Calculated properties

PBE+U predicts that Li2La2V3O10 (space group I4/mmm, no. 139) (remark: other calculations of this phase find no net moment) has a total magnetic moment of 2.99 μB/formula unit.
r2SCAN+U+rVV10 gives CsAgNiCl6 (space group P312, no. 149) a total magnetic moment of 0.00 μB/formula unit.
DFT (r2SCAN) gives Lu5Ge3 (space group P63/mcm, no. 193) a magnetic moment of 0.00 μB/formula unit.
r2SCAN+rVV10 predicts that Hg4PoTe3 (space group P-43m, no. 215) has a net moment per formula unit of 0.00 μB.
DFT-PBE gives alpha-calcium pentafluoroaluminate a magnetic moment of 0.00 μB/formula unit.
DFT (r2SCAN) predicts that LaNiSn3 (space group Cmmm, no. 65) has a total magnetic moment of 0.00 μB per formula unit.
DFT (r2SCAN) gives Y2MgGe2 (space group P4/mbm, no. 127) a net moment per formula unit of 0.00 μB.
DFT (r2SCAN) gives Cu3Ta4O12 (space group Im-3) (remark: the magnetic order is undecided) a net moment per formula unit of 1.00 μB.
DFT (r2SCAN) gives K2TiWO6 (space group R3m, no. 160) a net magnetisation of 0.00 μB per formula unit.
DFT (LDA) predicts that 2H-VTe2 (space group P63/mmc) (remark: other calculations of this phase find no net moment) has a magnetic moment per formula unit of 0.61 μB.
DFT (r2SCAN) gives Ag8RhV7F48 (space group R-3, no. 148) (remark: the magnetic order is undecided) a net magnetic moment of 2.00 μB per formula unit.
r2SCAN+U+rVV10 predicts that BiFe3O6 (space group P212121, no. 19) has a total spin moment per formula unit of 5.0 μB.
DFT (r2SCAN) predicts that NaFe2AgF7 (space group Imma) (remark: another spin order may be lower) has a magnetic moment per formula unit of 9.00 μB.
DFT-PBEsol gives La2FeP2Se (space group P-6m2, no. 187) (remark: another spin order may be lower) a net magnetic moment of 4.00 μB/formula unit.
r2SCAN+rVV10 gives KNdCl4 (space group P4/nbm, no. 125) (remark: 4f moments left out) a magnetic moment of 0.00 μB/formula unit.
hybrid DFT (HSE06) gives Ta2Pt9Ni (space group P4/mmm, no. 123) (remark: other calculations of this phase find no net moment) a total magnetic moment per formula unit of 1.48 μB.
r2SCAN+rVV10 gives AgSn3Te4 (space group P2/c) a total spin moment per formula unit of 0.00 μB.
DFT (r2SCAN) predicts that RbSc3In3(NO2)F20 (space group P-1, no. 2) has a magnetic moment of 0.00 μB per formula unit.
DFT (r2SCAN) gives MoCrNiIr (space group Pmmm, no. 47) a total spin moment of 1.0 μB/formula unit.
DFT-PBEsol gives W15Mo16Fe (space group F-43m) a total magnetic moment per formula unit of 2.53 μB.
r2SCAN+rVV10 gives HfCoNiIn (space group F-43m) a net magnetic moment of 1.95 μB per formula unit.
DFT (r2SCAN) predicts that Li3Sr2SbO6 (space group Fddd, no. 70) has a total spin moment of 0.00 μB per formula unit.
MS-B86bl gives Fe2Ni12AlGa (space group I4/mmm) (remark: another spin order may be lower) a total spin moment of 12.34 μB per formula unit.
DFT (r2SCAN) predicts that vanadium(IV) oxide (space group I-4m2, no. 119) has a net moment per formula unit of 0.00 μB.